## LiCoAs (space group P4/nmm)
r2SCAN results
net magnetic moment μ: 0.00 μB/atom

## Sc₁₆CrAl₄₇ (space group I4/mmm, No. 139)
r2SCAN results
remark: the magnetic order is undecided
net magnetic moment μ: 0.07 μB/atom

## Au₃InSn (space group Pmmn, No. 59)
r2SCAN results
net magnetic moment μ: 0.00 μB/atom

## Tl₃Mn₂ZrSe₆ (space group C2/m, No. 12)
r2SCAN+rVV10 results
net magnetic moment μ: 0.76 μB/atom

## WCr₂PtP (space group P4/mmm, No. 123)
TM results
net magnetic moment μ: 0.00 μB/atom

## Er₂FeOs₃ (space group P6₃/mmc, No. 194)
r2SCAN results
remark: 4f moments left out
net magnetic moment μ: 0.37 μB/atom

## Sc₃Ta₂TlB₈Bi (space group P3m1, No. 156)
r2SCAN results
net magnetic moment μ: 0.00 μB/atom

## ZnTi₄Se₈I (space group R3m, No. 160)
r2SCAN+rVV10 results
remark: the magnetic order is undecided
net magnetic moment μ: 0.06 μB/atom

## Co₄Ir₃ (space group I4/mmm, No. 139)
r2SCAN results
net magnetic moment μ: 0.00 μB/atom

## Er3O3SeCl (space group P4/nmm)
vdW-DF-cx results
remark: 4f moments left out
net magnetic moment μ: 0.00 μB/atom

## CaSn(CO₃)₂ (space group P1, No. 1)
HSE06 results
net magnetic moment μ: 0.00 μB/atom

## AsS (space group Pbcn)
r2SCAN+rVV10 results
net magnetic moment μ: 0.00 μB/atom